YTa2CrC4 (space group #63)
functional: r2SCAN
elastic constant C44: 65.8 GPa
elastic constant C55: 136 GPa
elastic constant C66: 158 GPa

Y2Co3Ga5 (space group #72)
functional: r2SCAN
main component Vzz of the EFG tensor at Y: 5.63 ×10²¹ V/m²
ηQ(Y): 0.09

MgTe (space group F-43m), +2% uniaxial strain along [001]
functional: r2SCAN
lowest optical phonon frequency at Γ (imaginary shown as negative): 235.1 1/cm
one-third of the trace of the high-frequency dielectric tensor: 4.958
static refractive index n(0) averaged over directions: 2.227
extraordinary minus ordinary refractive index: 0.010

indium selenide bromide (InSeBr) (space group #156)
functional: HSE06+D3
average volume per atom: 28.9 Å³/atom

RaYbAgS3 (space group #12)
functional: r2SCAN
Fermi-level DOS including spin-orbit effects: 0.84 per eV per atom

CaPtAl5 (space group #123)
functional: r2SCAN
G-modulus: 64.2 GPa
elastic modulus: 155 GPa
Poisson's ratio (μ): 0.21
crystal density: 4.79 g/cc
bulk modulus: 89.3 GPa
universal anisotropic index: 0.22

YbAg3Al2 (space group #65)
functional: r2SCAN
hyperbolic bandwidth: 0.00 eV
mean ε2 over 800–2500 nm (interband only, no Drude term): 40

SrWN3 (space group #1), CB electrons
functional: HSE06 + spin-orbit coupling
largest ratio of power factor to scattering time at 300 K: 12 ×10¹⁰ W/(m K² s)
largest ratio of power factor to scattering time at 600 K: 26 ×10¹⁰ W/(m K² s)
largest ratio of power factor to scattering time at 900 K: 36 ×10¹⁰ W/(m K² s)

ScAlN2 (space group P-4m2)
functional: PBEsol
lowest optical phonon frequency at Γ (imaginary shown as negative): 268.6 1/cm
average κL at 300 K: 83.56 W/m-K
lattice thermal conductivity κ⊥ (normal to c) at 300 K: 97.33 W/m-K
κL along the c axis at 300 K: 56.01 W/m-K
orientation-averaged phonon thermal conductivity at 300 K for isotopically pure material: 83.62 W/m-K

Cu2ZnSiTe3S (space group Cm)
functional: r2SCAN
elastic constant C44: 40.4 GPa
elastic constant C55: 41.4 GPa
elastic constant C66: 19.5 GPa
elastic constant C15: -0.8 GPa
elastic constant C25: 0.0 GPa
elastic constant C35: -1.0 GPa

Zn4O(AsO4)2 (space group #14), V_O, 4e Wyckoff site, (x, y, z) = (0.49, 0.17, 0.01)
functional: r²SCAN with HSE06 band edges
remark: further charges may be stable
trap level Et − Ev (2+/0): 2.66 eV
trap depth Ec − Et (2+/0): 1.15 eV

ErCoB (space group P4/nmm)
functional: r2SCAN
average volume per atom: 15.2 Å³/atom